Calculated properties

According to r2SCAN+rVV10, trigonal Si$_2$PF$_{11}$ [P3m1] has a conventional cell volume (Z = 1) of 215.2 Å³ and a volume per atom of 15.37 Å³.
According to HSE06+D3, monoclinic Cd$_3$PI$_2$Br [Pm] has a conventional cell volume (Z = 1) of 230.9 Å³.